Computed values

compound, symmetry, theory, E_form [eV per atom]
Bi2Pb2Te4S, #164, r²SCAN+rVV10, -0.40
BaSrHf2N4 (barium strontium hafnium nitride), #99, r²SCAN+rVV10, -1.65